First-principles data

[r2SCAN with HSE06 band edges] RhSi on N-terminated diamond(111) (remark: this method failed its lab check): Schottky barrier to the conduction band = 0.72 eV, Schottky barrier to the valence band = 4.58 eV
[r2SCAN+rVV10 with HSE06 band edges] Fm-3m NbN(100) on Imma MgB7(010) (remark: this method failed a lab check: a barrier's change between two metals on one substrate): Schottky barrier to the conduction band = 1.36 eV, Schottky barrier to the valence band = 0.79 eV
[r2SCAN with HSE06 band edges] MnSi on Ga2AsP(110) (remark: this method failed a lab check: a barrier's change between two contacts on one III–V crystal; this method failed a lab check: a barrier's change between two nitrides or other such compounds on Si or Ge): Schottky barrier to the conduction band = 1.01 eV, Schottky barrier to the valence band = 0.80 eV
[r2SCAN+rVV10 with HSE06 band edges] C49 ZrSi2 (010) on monoclinic ScTaO4 (110) (remark: this method failed a lab check: a barrier's change between two metals on one substrate): Schottky barrier to the conduction band = 1.17 eV, Schottky barrier to the valence band = 4.62 eV
[r2SCAN+rVV10 with HSE06 band edges] CuAu-I-type MnPt (110) on pyrochlore-type La2Zr2O7 (110) (remark: this method failed a lab check: a barrier's change between two metals on one substrate): Schottky barrier to the conduction band = 1.96 eV, Schottky barrier to the valence band = 3.59 eV
[r2SCAN+rVV10 with HSE06 band edges] full-Heusler Co2FeAl (110) on γ-Mg2GeO4 (110) (remark: this method failed a lab check: a barrier's change between two metals on one substrate): Schottky barrier to the conduction band = 1.85 eV, Schottky barrier to the valence band = 3.40 eV
[r2SCAN+rVV10 with HSE06 band edges] Tl(0001) on HfO2(110) (polar orthorhombic hafnia structure): Schottky barrier to the conduction band = 2.49 eV
[r2SCAN+rVV10 with HSE06 band edges] hexagonal Ti2AlC (0001) on stannite-type Ag2ZnSnS4 (103) (remark: this method failed a lab check: a barrier's change between two metals on one substrate): Schottky barrier to the conduction band = 0.92 eV, Schottky barrier to the valence band = 0.41 eV
[r2SCAN with HSE06 band edges] IrGe/Ge (100) metal-semiconductor junction: Schottky barrier to the conduction band = 0.696 eV, Schottky barrier to the valence band = -0.0432 eV
[r2SCAN+rVV10 with HSE06 band edges] hexagonal MnBi (10-10) on orthorhombic Sc2Te3 (001) (remark: this method failed a lab check: a barrier's change between two metals on one substrate): Schottky barrier to the conduction band = 0.14 eV, Schottky barrier to the valence band = 0.19 eV
[r2SCAN+rVV10 with HSE06 band edges] B2 TmTl (100) on orthorhombic Sr2Si (001), fit 2 (remark: this method failed a lab check: a barrier's change between two metals on one substrate; 4f levels left out): Schottky barrier to the conduction band = 0.276 eV, Schottky barrier to the valence band = 0.515 eV
[r2SCAN+rVV10 with HSE06 band edges] P42/mnm IrO2(110) on Fd-3m Ge(100) (remark: this method failed a lab check: a barrier's change between two metals on one substrate): Schottky barrier to the conduction band = 0.64 eV, Schottky barrier to the valence band = 0.03 eV